HISS predicts that Co3Zr2Hf(10-10) surface (P-3m1) (11.5 Å film) (remark: doubtful: it includes the strain energy of another functional's geometry) has a surface energy per unit area of 2.65 J/m². r²SCAN+rVV10 gives alpha-BiLi(101) surface a surface energy per unit area of 0.46 J/m². r²SCAN+rVV10 predicts that the (211) surface of Zn5In4Ga4S17 (I-4) (remark: may be polar) has a surface energy per unit area of 0.72 J/m². r2SCAN predicts that OsMn2N(0001) surface (P-6m2) (no spin) has a surface energy per unit area of 2.69 J/m². r2SCAN gives Ga2ZnIr2OsGe2(103) surface (Pnn2) (remark: may be polar) a surface energy per unit area of 1.55 J/m². r2SCAN predicts that BaN2(110) surface (C2/c) has a surface energy per unit area of 0.63 J/m². r2SCAN gives AlTbSi2(10-13) surface (P-3m1) a surface energy per unit area of 0.90 J/m². r2SCAN gives InNi2Tm4Ge4(100) surface (C2/m) (outermost layer half a plane of In, subsurface Ge) a surface energy per unit area of 1.27 J/m². HSE06 gives the (100) surface of Mo3CoNi2Si3 (Imm2) (7.4 Å film) (remark: doubtful: it includes the strain energy of another functional's geometry) a surface energy per unit area of 1.97 J/m². r²SCAN+rVV10 gives Cd2HgTe3(010) surface (Imm2) a surface energy per unit area of 0.31 J/m². r2SCAN predicts that BeCd4S5(210) surface (I-4) (outermost layer S, subsurface Cd4BeS3) has a surface energy per unit area of 0.48 J/m². r²SCAN+rVV10 predicts that Al5LiSb4Te2(21-2) surface (C2) has a surface energy per unit area of 0.66 J/m². r²SCAN+U predicts that FeCuErSrO5(102) surface (P4mm) has a surface energy per unit area of 1.10 J/m². PBEsol gives B2 USb(110) surface (7.8 Å film) a surface energy per unit area of 1.00 J/m². r²SCAN+rVV10 predicts that TlSbF6(10-10) surface (R-3) has a surface energy per unit area of 0.24 J/m². PBEsol gives the (10-10) surface of SrRh2Zn (R-3m) (7.6 Å film) a surface energy per unit area of 1.49 J/m². r²SCAN+rVV10 gives MoO8N2(100) surface (P2_1/c) (outermost layer O, subsurface ON) a surface energy per unit area of 0.10 J/m². r2SCAN predicts that ScSbS3(001) surface (Pnma) has a surface energy per unit area of 0.10 J/m². r2SCAN predicts that the (10-11) surface of Nb2GaC MAX phase (P63/mmc) (ending in half a plane of C over Ga) has a surface energy per unit area of 2.23 J/m². r2SCAN predicts that GaMnSe3(001) surface (Pnma) (outermost layer Se, subsurface Se and Mn) has a surface energy per unit area of 0.07 J/m². PBEsol gives BaS3(100) surface (Aea2) (10.3 Å film) a surface energy per unit area of 0.29 J/m². As measured, In (I4/mmm) has a mean surface energy of 0.674 J/m² (high temperature, near melting point). r2SCAN predicts that body-centered tetragonal In(101) surface (outermost layer In, subsurface In) has a surface energy per unit area of 0.35 J/m². optB86b-vdW predicts that AlCuBaSi2(100) surface (I-4m2) (8.7 Å film) (remark: doubtful: it includes the strain energy of another functional's geometry) has a surface energy per unit area of 0.99 J/m². r2SCAN gives LiBe4H27B6(001) surface (P4_2) (remark: perhaps lowered by a distortion) a surface energy per unit area of 0.01 J/m².